Computed values

With SOGGA, we obtain for Ti2Ta2N3 [I4/mmm] a cell volume V of 154.1 Å³ and a number of formula units Z of 2.
With HSE03, we obtain for RuPt2Zn [I-4m2] a cell volume V (Z = 2) of 114.5 Å³.
With r²SCANh, we obtain for CsTmZnTe3 [Cmcm] a cell volume V of 867.4 Å³ and a number of formula units Z of 4.
Calculations on UAsS [P4/nmm] with r2SCAN yield a cell volume V (6 atoms) of 128.1 Å³ and a volume per atom of 21.35 Å³.
Calculations on In2AlP2As [P-3m1] with PET-OMat-S (machine-learned potential) yield a cell volume V of 121.7 Å³, a number of atoms in the cell of 6 and a volume per atom of 20.28 Å³.
Calculations on ordered GaP0.4As0.4Sb0.2 [C2] with r2SCAN yield a cell volume V (20 atoms) of 455.0 Å³ and a volume per atom of 22.75 Å³.
Calculations on LiFeO2 [Pnnm] with r²SCAN+U yield a cell volume V (Z = 2) of 69.68 Å³.
Calculations on SnO2 [I4/m] with rigid-ion Morse (force field) yield a cell volume V (24 atoms) of 361.2 Å³ and a volume per atom of 15.05 Å³.
Calculations on KGaH4 [Pnma] with r2SCAN yield a cell volume V of 355.4 Å³ and a number of atoms in the cell of 24.
With r2SCAN, we obtain for KO3Br [R3m] a cell volume V (hexagonal axes, Z = 3) of 251.7 Å³.
Calculations on Zr4Si4Te2SeS [Aem2] with MACE-MPA-0 (machine-learned potential) (remark: doubtful: it relaxed to a cell whose proportions differ from the given one's by over 8%) yield a cell volume V of 1004 Å³ and a number of formula units Z of 4.
Calculations on In2B3AsBi4 [R3m] with HSE06 yield a cell volume V (hexagonal axes, Z = 3) of 733.5 Å³.